{"compound": "BiFe2O5", "space_group": "Pbam, #55", "system": "double counting: following, bands: pbesol, kelvin: 600", "method": "PBEsol+DMFT at 600 K", "magnetic ions' share of the states at the poorer edge of that gap [%]": 17}